| formula | space group | system | functional | remark | result |
|---|---|---|---|---|---|
| zinc vanadium oxide Zn₂V₄O₉ | P-1 | - | r2SCAN+U | - | magnetisation 0.46 T |
| lanthanum cobalt palladium carbide La₂CoPdC | P4/mmm | - | DFT (r2SCAN) | - | elastic constant (C11) 171 GPa; elastic constant (C12) 61.9 GPa; elastic constant (C13) 30.5 GPa; elastic constant (C33) 254 GPa; elastic constant (C44) 15.8 GPa; elastic constant (C66) 36.3 GPa |
| PdAs2O6 | P-31m | - | DFT (r2SCAN) | - | mean Bader basin volume (Pd) 14.4 Å³; mean Bader basin volume (As) 5.9 Å³; mean Bader basin volume (O) 11.5 Å³ |
| Li₂ThGeS₄ | P2/m | - | hybrid DFT (HSE06) | - | highest zone-centre vibration of the computed cell 312.1 cm⁻¹ |
| intermetallic BaSc₂Pt₂ | I4/mmm | - | DFT (r2SCAN) | - | resistivity times mean free path along worst axis 33.1 ×10⁻¹⁶ Ω m² |
| rubidium sodium cadmium oxide RbNaCdO₂ | C2/m | - | DFT (r2SCAN) | - | energy of formation -1.3 eV/atom |
| MgSb2 | I4122 | - | r2SCANh | - | volume 31 Å³/atom |
| thorium neptunium nitride Th₂NpN₅ | C2/c | - | DFT (r2SCAN) | - | energy above hull 65 meV/atom; cohesive energy 6.59 eV/atom; density 10.38 g/cm³; formation energy with spin-orbit coupling -1.600 eV/atom |
| AlGeP | P3m1 | Si dopant on a P site, site 1c at 2/3 1/3 0.41, in the growth that favours it most | r2SCAN with HSE06 band edges | - | formation energy with Fermi level at valence band top (charge 0) 0.87 eV; formation energy with Fermi level at valence band top (charge -1) 0.91 eV |
| intermetallic Ti₂MnGa | P4/mmm | (100) facet, outermost layer a half layer of Ti, subsurface MnGa | DFT (r2SCAN) | - | surface energy 2.6 J/m2 |
| lithium tantalum oxide Li₂TaO₃ | C2/c | - | SCAN+rVV10 | - | density of states within about 0.4 eV of the Fermi level 0.303 states/eV per atom |
| intermetallic Y₃MgIr₂ | P4/mmm | - | DFT (r2SCAN) | metallic, and in good metals electrons carry most of the heat | bulk over shear modulus 2.63; longitudinal sound speed 3.68 km/s; transverse sound speed 1.85 km/s; mean sound speed 2.07 km/s; Debye temperature 219 K; minimum lattice thermal conductivity 0.51 W/(m K) |
| Ti₂₀Ge₉Sb₃ | Pm | - | DFT (r2SCAN) | - | plasma frequency 2.21 eV; rms Fermi velocity 2.11 ×10⁵ m/s; resistivity times mean free path 22.8 ×10⁻¹⁶ Ω m²; lowest plasma frequency 1.55 eV; highest plasma frequency 3.07 eV; resistivity times mean free path along best axis 13.1 ×10⁻¹⁶ Ω m² |
| KPrSeS | R3m | - | r2SCAN+rVV10 | - | energy of formation -2.1 eV/atom |
| sodium scandium boride NaScB₁₄ | Imma | - | hybrid DFT (HSE06) | - | calculated least direct gap 1.30 eV; calculated band gap with spin-orbit coupling 1.06 eV |
| BaAsS₃ | P2₁/c | conduction electrons | HSE06 + spin-orbit coupling | - | Seebeck coefficient at 300 K (doping 1e+18 per cm³) -686 μV/K; Seebeck coefficient at 300 K (doping 1e+19 per cm³) -488 μV/K; Seebeck coefficient at 300 K (doping 1e+20 per cm³) -291 μV/K; Seebeck coefficient at 300 K (doping 1e+21 per cm³) -106 μV/K |
| HgZnSSe | R3m | -1% biaxial strain in the (0001) plane | DFT-PBEsol | - | lowest optical phonon at the zone centre (negative if imaginary) 21.09 cm⁻¹ |
| ordered HgSe₀.₅S₀.₂₅Te₀.₂₅ | Pm | - | DFT (r2SCAN) | without LO-TO splitting | top optical phonon 238 cm-1 |
| titanium aluminum carbide Ti₃Al₄C₆ | R-3m | - | DFT (r2SCAN) | metallic, and in good metals electrons carry most of the heat | bulk over shear modulus 1.51; longitudinal sound speed 10.1 km/s; transverse sound speed 5.99 km/s; mean sound speed 6.64 km/s; Debye temperature 894 K; minimum lattice thermal conductivity 2.5 W/(m K) |
| MoTe₂/PtSe₂ bilayer | - | - | r2SCAN+rVV10 with HSE06 band edges | - | electron barrier from the lower sheet into the upper 0.276 eV |
| cesium iron arsenide CsFe₂As₂ | I4/mmm | - | DFT (r2SCAN) | doubtful | shear modulus (Hill average) 23.89 GPa; Young's modulus (Hill average) 61.84 GPa; elastic constant C11 69.54 GPa; elastic constant C12 50.69 GPa; elastic constant C13 35.00 GPa; elastic constant C33 72.49 GPa |
| intermetallic CePdGa₆ | P4/mmm | Li dopant on a Ga site (next to 5 Ga), 1 in 24 | DFT-PBEsol | - | substitution energy 0.3 eV |
| intermetallic Ca₂Pd | I4/mcm | - | DFT (r2SCAN) | - | quadrupole coupling size (Pd) 144 MHz; highest NQR line (Pd) 43.1 MHz |
| orthorhombic Si₂CN₄ (100)/cubic SrO (100) heterostructure | - | - | r2SCAN+rVV10 with HSE06 band edges | - | valence offset (film less substrate) -0.836 eV; conduction offset (film less substrate) 0.158 eV |
| calcium platinum silicide Ca₂Pt₇Si₁₂ | P-3 | - | DFT (r2SCAN) | - | absorption of a small sphere in water (400 to 700 nm) 13 μm²/μm³; absorption of a small sphere in water (700 to 1350 nm) 5.8 μm²/μm³ |
| KGaAsH | P3m1 | - | DFT (r2SCAN) | - | electrons per atom (filled shells, K 3p) 6.0; band centre from the valence band top (filled shells, K 3p) -14.06 eV; electrons per atom (filled shells, Ga 4s) 1.0; band centre from the valence band top (filled shells, Ga 4s) -6.84 eV; electrons per atom (filled shells, Ga 4p) 2.0; electrons per atom (filled shells, As 4s) 1.5 |
| Mg3Si4O10(O2) | Cc | - | hybrid DFT (HSE06) | - | calculated band gap 5.5 eV |
| Rb2Zr(AsO4)2 | P-3 | - | DFT (r2SCAN) | - | electrons per atom (filled shells, Rb 4p) 6.0; band centre from the valence band top (filled shells, Rb 4p) -8.37 eV; electrons per atom (filled shells, Zr 4d) 1.7; band centre from the valence band top (filled shells, Zr 4d) -3.09 eV; electrons per atom (filled shells, As 4s) 0.5; band centre from the valence band top (filled shells, As 4s) -7.74 eV |
| LiBaB₃S₆ | Cc | - | DFT (r2SCAN) | - | field gradient Vzz (Li) 0.043 ×10²¹ V/m²; field gradient's asymmetry (Li) 0.86; quadrupole coupling size (Li) 0.042 MHz; highest NQR line (Li) 0.023 MHz; field gradient Vzz (Ba) -4.17 ×10²¹ V/m²; field gradient's asymmetry (Ba) 0.83 |
| indium oxyhydroxide | Pmn2₁ | (010) facet | r2SCAN+rVV10 | about 1.2 eV more on a face of like energy | surface semilocal ionisation energy 5.56 eV; surface semilocal electron affinity 2.88 eV |
| lithium manganese zirconium selenide Li₃MnZr₂Se₆ | C2/m | - | DFT (r2SCAN) | - | quadrupole coupling size (Zr) 6.89 MHz; highest NQR line (Zr) 2.06 MHz |
| In₃Se₂S₂ | C2/m | - | r2SCAN+rVV10 | - | density of states within about 0.2 eV of the Fermi level 0.176 states/eV per atom |